Calculated properties

Within derived from G₀W₀@r2SCAN (without spin-orbit coupling, for such light atoms), orthorhombic CaMgSi (Pnma) is found to have a calculated mismatch between 0.95 eV and the gap by G0W0 with spin-orbit coupling of 0.46 eV.

Within r2SCAN+rVV10, CsTcBr3 (P63/mmc) is found to have a formation energy of -1.0 eV per atom.

Within MACE-MPA-0 (machine-learned potential), rhombohedral AsIn<sub>2</sub>P (R-3m) is found to have an elastic constant C44 of 37.04 GPa, a Poisson's ratio (Hill average) of 0.312, a longitudinal speed of sound in a polycrystal of 4.207 km/s, a transverse speed of sound in a polycrystal of 2.201 km/s and an elastic Debye temperature of 260.7 K.

monoclinic BeBr<sub>3</sub>Li (C2/m) was studied in r2SCAN+rVV10, where its static dielectric constant equals 8.

MgZnTe2 (P3m1) was studied in PET-OMAD-S (machine-learned potential), where its bulk modulus equals 41 GPa.

Ba2LuBiO6 (R-3) was studied in HSE06, where its formation energy equals -2.5 eV per atom.

Within PBEsol, trigonal Ge<sub>3</sub>Si (P3m1) (under biaxial strain of +1.5% in the (0001) plane) (remark: without LO-TO splitting) is found to have a highest zone-center phonon frequency of 386 cm⁻¹.

Within r2SCAN, hexagonal Ga<sub>2</sub>Ge<sub>4</sub>Mn<sub>6</sub>Zr (P6/mmm) is found to have a largest atomic moment of 2.48 μB, a magnetisation of 0.81 T, a size of the spin polarisation at Fermi level of 26 % and a lead of parallel spins over the best other order of 20.6 meV per magnetic atom.

Within r2SCAN, Ti2RuAl (P4/mmm) is found to have a formation energy of -0.6 eV per atom.

orthorhombic As<sub>2</sub>Au<sub>2</sub>BaCa<sub>2</sub> (Immm) (treated as non-magnetic) was studied in PBE, where its density equals 6.84 g/cm³, its cohesive energy equals 3.47 eV/atom and its states at Fermi level equals 0.14 per eV per atom.

Within HSE06, triclinic As<sub>8</sub>O<sub>11</sub> (P1) is found to have a net magnetic moment of 0.0 μB per atom.

monoclinic Ge<sub>2</sub>PbSe<sub>4</sub>Sn (Pm) was studied in rVV10, where its volume equals 27 Å³ per atom.

Ag2HgI4 (P-42m) was studied in PET-OMat-S+D3(BJ) (machine-learned potential), where its formation energy equals -0.5 eV per atom.

Y2BiAs (P4/mmm) was studied in LAK, where its density of states within about 0.4 eV of the Fermi level equals 0.088 states/eV per atom.

tetragonal C<sub>4</sub>ThU (P4/mmm) was studied in r2SCAN, where its volume equals 15 Å³ per atom.

Within r2SCAN+U, orthorhombic KO<sub>6</sub>OsSrTi (Fddd) is found to have a density of 6.39 g/cm³ and an energy above competing phases of 0 meV/atom.